Within r2SCAN+U, SrNi(SeO4)2 (R-3) is found to have a me* in the ab plane of 0.48 m_e and an electron effective mass along c of 0.60 m_e.

the ordered Ta₁.₅Nb₀.₅CN(11-20) surface (P-6m2, hexagonal) (film thickness 4.5 Å) was studied in N12, where its WF equals 3.8 eV.

Cl₆NaScV (P-31c, trigonal) was studied in r2SCAN+U, where its average electron effective mass equals 12.00 m_e.

Within HSE06, TiAgZn (P-6m2) (on the lattice of HfAgZn) (remark: without LO-TO splitting) is found to have a highest-frequency Γ mode without LO–TO splitting of 171 1/cm.

Within PBEsol+SOC, YPtSn (P-62m) is found to have a median phonon energy weighted by contribution to the resistivity at 77 K of 9.5 meV.

FeLa₂SnY (P4/mmm, tetragonal) was studied in r²SCAN, where its number of 3d electrons per iron atom in filled states equals 7.0, its occupied Fe 3d band center relative to the Fermi level equals -1.67 eV, its number of 5s electrons per tin atom in filled states equals 1.4, its occupied Sn 5s band center relative to the Fermi level equals -6.76 eV, its number of 5p electrons per tin atom in filled states equals 3.2 and its occupied Sn 5p band center relative to the Fermi level equals -1.43 eV.

Within r²SCAN, BCaKO₃ (P6₃/mmc, hexagonal) is found to have a principal EFG component Vzz at the O site of -7.04 ×10²¹ V/m², an O quadrupolar asymmetry parameter ηQ of 0.52, an O quadrupolar coupling magnitude of 4.36 MHz and a highest O NQR frequency of 1.25 MHz.

Within PBEsol, neutral O in an interstitial position in Cl₄Cs₂Mn (C2/m, monoclinic) (28-atom simulation cell) is found to have a total spin magnetic moment of the cell of 0.000 μ_B and a largest local magnetic moment (spin contribution) of 4.334 μ_B.

Within r²SCAN, Al₄NiPtRu₂ (R-3m, rhombohedral) is found to have a reflectivity (450 nm) of 42 %, a reflectivity (550 nm) of 47 %, a reflectivity (633 nm) of 49 % and a reflectivity (650 nm) of 49 %.

F₆Mg₃S₂Si (P-3m1, trigonal) was studied in r2SCAN+D3(BJ), where its average electron effective mass equals 0.35 m_e.

K2AlTlTe4 (I-42m) was studied in PET-OMAD-S+D3(BJ) (machine-learned potential), where its atomic volume equals 30 Å^3/atom.

A self-trapped hole (STH) in CaGa₂O₄ (Pna2₁, orthorhombic) was studied in r²SCAN, where its self-trapping energy EST equals 1.08 eV, its level position above the VBM equals 2.81 eV and its lattice distortion energy equals 1.73 eV.